Calculated properties

- tetragonal Sr3Ti2O7(001)/tetragonal Cs2HgO2(001) junction: r²SCAN+rVV10 with HSE06 band edges VBO (Sr3Ti2O7 relative to Cs2HgO2) -0.292 eV, CBO (Sr3Ti2O7 relative to Cs2HgO2) -0.247 eV
- I-42d CuInS2(110) on Pm-3m LaAlO3(110): r²SCAN+rVV10 with HSE06 band edges VBO (CuInS2 relative to LaAlO3) 2.31 eV, CBO (CuInS2 relative to LaAlO3) -1.37 eV
- cubic BAs(110)/cubic SiGe(110) junction: r²SCAN+rVV10 with HSE06 band edges VBO (BAs relative to SiGe) 0.25 eV, CBO (BAs relative to SiGe) 0.99 eV
- palmierite-type Ba3P2O8(01-15)/tetragonal BaAl2Te4(100) junction: r²SCAN+rVV10 with HSE06 band edges VBO (Ba3P2O8 relative to BaAl2Te4) -2.95 eV, CBO (Ba3P2O8 relative to BaAl2Te4) 2.10 eV
- Fm-3m CeO2(111) on P-3m1 Pd3P2S8(0001): r²SCAN+rVV10 with HSE06 band edges VBO (CeO2 relative to Pd3P2S8) 0.0289 eV, CBO (CeO2 relative to Pd3P2S8) 0.983 eV
- zircon-type GdVO4(110)/4H SiC(10-10) junction: r²SCAN+rVV10 with HSE06 band edges (remark: 4f levels left out) VBO (GdVO4 relative to SiC) -2.85 eV, CBO (GdVO4 relative to SiC) -1.54 eV
- tetragonal InGaP2(100) [zincblende (110)]/tetragonal SrAu2O4(110) junction: r²SCAN+rVV10 with HSE06 band edges VBO (InGaP2 relative to SrAu2O4) 1.53 eV, CBO (InGaP2 relative to SrAu2O4) 0.18 eV
- tetragonal AgAlS2(110)/cubic ZnS(110) junction: r²SCAN+rVV10 with dielectric-dependent hybrid r²SCAN band edges (remark: this method missed its lab check) VBO (AgAlS2 relative to ZnS) 0.26 eV, CBO (AgAlS2 relative to ZnS) 0.10 eV
- I4mm BaSrTi2O6(110) [perovskite (100)] on Cmce Bi2TeO6(010): r²SCAN+rVV10 with HSE06 band edges VBO (BaSrTi2O6 relative to Bi2TeO6) 0.311 eV, CBO (BaSrTi2O6 relative to Bi2TeO6) 0.650 eV
- cubic HfO2(110)/brownmillerite-type Ca2Al2O5(010) junction: r²SCAN+rVV10 with HSE06 band edges VBO (HfO2 relative to Ca2Al2O5) -0.17 eV, CBO (HfO2 relative to Ca2Al2O5) -0.02 eV
- P63mc CdS(10-10) on P21/c GeS2(001): r²SCAN+rVV10 with HSE06 band edges VBO (CdS relative to GeS2) 0.81 eV, CBO (CdS relative to GeS2) -0.46 eV
- rhombohedral RbErO2(10-14)/orthorhombic Ta3N5(001) junction: r²SCAN+rVV10 with HSE06 band edges (remark: 4f levels left out) VBO (RbErO2 relative to Ta3N5) -2.12 eV, CBO (RbErO2 relative to Ta3N5) 0.737 eV
- tetragonal AlInP2(001) [zincblende (100)]/cubic GaAs(100) junction, fit 2: HSE06 (remark: not checked against measurements) VBO (AlInP2 relative to GaAs) -0.68 eV, CBO (AlInP2 relative to GaAs) 0.17 eV; vs lab value: the interface of GaAs with In0.5Al0.5P: valence band offset 0.62 eV (GaAs's edge is the higher), conduction band offset 0.31 eV (In0.5Al0.5P's edge is the higher)
- pyrochlore Gd2Ti2O7(110)/orthorhombic BaZnF4(010) junction: r²SCAN+rVV10 with HSE06 band edges (remark: 4f levels left out) VBO (Gd2Ti2O7 relative to BaZnF4) 1.14 eV, CBO (Gd2Ti2O7 relative to BaZnF4) -1.54 eV
- rhombohedral KNdS2(0001)/cubic BaSnO3(100) junction, fit 2: r²SCAN+rVV10 with HSE06 band edges (remark: 4f levels left out) VBO (KNdS2 relative to BaSnO3) 1.99 eV, CBO (KNdS2 relative to BaSnO3) 2.48 eV
- tetragonal MgSiAs2(001)/tetragonal ZnSnAs2(100) junction: r²SCAN+rVV10 with HSE06 band edges (remark: not checked against measurements) VBO (MgSiAs2 relative to ZnSnAs2) -0.48 eV, CBO (MgSiAs2 relative to ZnSnAs2) 0.64 eV